triclinic Cr4 O24 P6 Zn3 (P-1, triclinic)
functional: r2SCAN+U
shear modulus μ: 70.8 GPa
Young's modulus of elasticity: 183 GPa
ν: 0.29
D_calc: 4.05 g/cm3
modulus of hydrostatic compression: 142 GPa
universal anisotropy index (5G_V/GR + KV/KR − 6): 0.47

HfSn3O8 (Pmma)
functional: r2SCAN
shear modulus μ: 100 GPa
Young's modulus of elasticity: 260 GPa

trigonal Al1 Ge1 O3 (P-31m, trigonal)
functional: r2SCAN
shear modulus μ: 77 GPa
Young's modulus of elasticity: 197 GPa

orthorhombic Bi1 Na1 O3 (Pnma, orthorhombic)
functional: r2SCAN+rVV10
shear modulus μ: 70 GPa
Young's modulus of elasticity: 172 GPa

tetragonal As1 Cu1 Ge1 Ti1 (P4/nmm, tetragonal)
functional: r2SCAN
shear modulus μ: 70.6 GPa
Young's modulus of elasticity: 178 GPa
ν: 0.26
D_calc: 7.09 g/cm3
modulus of hydrostatic compression: 122 GPa
universal anisotropy index (5G_V/GR + KV/KR − 6): 0.19

monoclinic Cr1 Mo1 O6 Ta1 (C2/c, monoclinic)
functional: r2SCAN+U
shear modulus μ: 89.5 GPa
Young's modulus of elasticity: 237 GPa
ν: 0.33
D_calc: 7.15 g/cm3
modulus of hydrostatic compression: 226 GPa
universal anisotropy index (5G_V/GR + KV/KR − 6): 0.47

rhombohedral F6 Mg1 Si1 (R-3, rhombohedral)
functional: r2SCAN
shear modulus μ: 45 GPa
Young's modulus of elasticity: 92 GPa

cubic Ga1 Mn4 Ta1 (F-43m, cubic)
functional: r2SCAN
shear modulus μ: 81.3 GPa
Young's modulus of elasticity: 203 GPa
ν: 0.25
D_calc: 9.79 g/cm3
modulus of hydrostatic compression: 133 GPa
universal anisotropy index (5G_V/GR + KV/KR − 6): 0.08

cubic N1 Zr4 (Pm-3m, cubic)
functional: r2SCAN
shear modulus μ: 72.9 GPa
Young's modulus of elasticity: 186 GPa
ν: 0.27
D_calc: 6.63 g/cm3
modulus of hydrostatic compression: 137 GPa
universal anisotropy index (5G_V/GR + KV/KR − 6): 0.33

monoclinic Ca1 La2 Se4 Y1 (P2/m, monoclinic)
functional: r2SCAN+rVV10
shear modulus μ: 39.1 GPa
Young's modulus of elasticity: 99.5 GPa
ν: 0.27
D_calc: 5.72 g/cm3
modulus of hydrostatic compression: 72.4 GPa
universal anisotropy index (5G_V/GR + KV/KR − 6): 2.1

clinopyroxene MgGeO3 (C2/c)
functional: r2SCAN
shear modulus μ: 74.1 GPa
Young's modulus of elasticity: 186 GPa

perovskite-type RbNbO3 (Amm2, orthorhombic)
functional: r2SCAN
shear modulus μ: 41.3 GPa
Young's modulus of elasticity: 108 GPa
ν: 0.31
D_calc: 5.45 g/cm3
modulus of hydrostatic compression: 77.6 GPa
universal anisotropy index (5G_V/GR + KV/KR − 6): 23

Mo5P4Te2 (R3m)
functional: r2SCAN+D4
shear modulus μ: 59 GPa
Young's modulus of elasticity: 144 GPa

Ti3C2Se (P-3m1)
functional: PBEsol
shear modulus μ: 132 GPa
Young's modulus of elasticity: 324 GPa

trigonal Cs3 O14 V5 (P31m, trigonal)
functional: r2SCAN
shear modulus μ: 21.2 GPa
Young's modulus of elasticity: 54.3 GPa
ν: 0.28
D_calc: 3.80 g/cm3
modulus of hydrostatic compression: 29.7 GPa
universal anisotropy index (5G_V/GR + KV/KR − 6): 1.8

orthorhombic Al1 Ba2 Ge2 (Ibam, orthorhombic)
functional: r2SCAN
shear modulus μ: 17.4 GPa
Young's modulus of elasticity: 44.7 GPa
ν: 0.28
D_calc: 4.61 g/cm3
modulus of hydrostatic compression: 34.1 GPa
universal anisotropy index (5G_V/GR + KV/KR − 6): 0.38

GdAu3Al7 (R-3c)
functional: r2SCAN
shear modulus μ: 70.4 GPa
Young's modulus of elasticity: 175 GPa
ν: 0.24
D_calc: 7.88 g/cm3
modulus of hydrostatic compression: 112 GPa
universal anisotropy index (5G_V/GR + KV/KR − 6): 0.23

Sr3Al2O6 (I4/mmm)
functional: r2SCAN+rVV10
shear modulus μ: 78 GPa
Young's modulus of elasticity: 196 GPa

La2YMg (I4/mmm)
functional: r2SCAN
shear modulus μ: 21.6 GPa
Young's modulus of elasticity: 52.5 GPa
ν: 0.22
D_calc: 4.81 g/cm3
modulus of hydrostatic compression: 30.8 GPa
universal anisotropy index (5G_V/GR + KV/KR − 6): 1.5

Ca2AlVO5 (Cm)
functional: r2SCAN+U
shear modulus μ: 75.3 GPa
Young's modulus of elasticity: 192 GPa
ν: 0.28
D_calc: 3.67 g/cm3
modulus of hydrostatic compression: 143 GPa
universal anisotropy index (5G_V/GR + KV/KR − 6): 0.12

tetragonal Dy1 Ir1 Si3 (I4mm, tetragonal)
functional: r2SCAN
shear modulus μ: 65.5 GPa
Young's modulus of elasticity: 170 GPa
ν: 0.30
D_calc: 8.59 g/cm3
modulus of hydrostatic compression: 140 GPa
universal anisotropy index (5G_V/GR + KV/KR − 6): 0.06

hexagonal Al2 Fe3 Ge1 (P63/mmc, hexagonal)
functional: r2SCAN
shear modulus μ: 76 GPa
Young's modulus of elasticity: 193 GPa

tetragonal Co3 Mo1 Ti4 (P4/mmm, tetragonal)
functional: r2SCAN
shear modulus μ: 65 GPa

YScAl2O6 (Pmc21)
functional: r2SCAN
shear modulus μ: 125 GPa
Young's modulus of elasticity: 316 GPa

tetragonal Ge3 Ni1 P4 (I-42m, tetragonal)
functional: r2SCAN
shear modulus μ: 59.5 GPa
Young's modulus of elasticity: 147 GPa
ν: 0.24
D_calc: 4.42 g/cm3
modulus of hydrostatic compression: 92.5 GPa
universal anisotropy index (5G_V/GR + KV/KR − 6): 0.37

tetragonal Ca1 Mg4 Zn2 (P42/mnm, tetragonal)
functional: r2SCAN
shear modulus μ: 20.5 GPa
Young's modulus of elasticity: 53.0 GPa
ν: 0.29
D_calc: 2.85 g/cm3
modulus of hydrostatic compression: 42.0 GPa
universal anisotropy index (5G_V/GR + KV/KR − 6): 0.60

monoclinic Ba2 N1 Ni2 Sb2 (C2/m, monoclinic)
functional: r2SCAN
shear modulus μ: 25.3 GPa
Young's modulus of elasticity: 65.3 GPa
ν: 0.29
D_calc: 6.39 g/cm3
modulus of hydrostatic compression: 50.2 GPa
universal anisotropy index (5G_V/GR + KV/KR − 6): 0.61

monoclinic B4 Mn3 W1 (Pm, monoclinic)
functional: r2SCAN
shear modulus μ: 188 GPa
Young's modulus of elasticity: 453 GPa

tetragonal Al2 As4 Mg1 Sn1 (I-4, tetragonal)
functional: r2SCAN+rVV10
shear modulus μ: 34 GPa
Young's modulus of elasticity: 86 GPa

Ba3Ag2O5 (Pbca)
functional: r2SCAN
shear modulus μ: 36 GPa
Young's modulus of elasticity: 93 GPa

tetragonal C1 In1 Sc1 Zr2 (P4/mmm, tetragonal)
functional: r2SCAN
shear modulus μ: 90.9 GPa
Young's modulus of elasticity: 220 GPa
ν: 0.21
D_calc: 6.22 g/cm3
modulus of hydrostatic compression: 127 GPa
universal anisotropy index (5G_V/GR + KV/KR − 6): 0.12

monoclinic C26H39Cl2N2O4Y (C2, monoclinic)
functional: r2SCAN+rVV10
shear modulus μ: 4.7 GPa
Young's modulus of elasticity: 12.5 GPa
ν: 0.33
D_calc: 1.52 g/cm3
modulus of hydrostatic compression: 11.8 GPa
universal anisotropy index (5G_V/GR + KV/KR − 6): 0.78